First-principles data

Ba2ThHfO6 [C2/m] | r2SCAN | volume of the unit cell (Z = 4) 656.4 Å³
rhombohedral As3Cd3GeHg3S12Tl [R3] | r2SCAN+rVV10 | volume of the unit cell (hexagonal axes, Z = 3) 1748 Å³
wurtz-stannite Ag2GeHgS4 | r2SCAN | volume of the unit cell 369.9 Å³ | number of atoms in the cell 16
TaSi2CGe2 [Imm2] | BEEF-vdW | volume of the unit cell (12 atoms) 217.5 Å³
monoclinic AuIn3Sr2 [Cm] | r2SCAN | volume of the unit cell (Z = 2) 337.5 Å³
orthorhombic NbSi [Cmmm] | PBEsol | volume of the unit cell (Z = 2) 61.69 Å³ | volume per atom 15.42 Å³
trigonal NaPSeTe [P3m1] | MACE-MPA-0 (machine-learned potential) | volume of the unit cell 125.7 Å³ | number of formula units Z 1
monoclinic Ca3O6Te [P2_1/c] | r2SCAN | volume of the unit cell 259.6 Å³ | number of formula units Z 2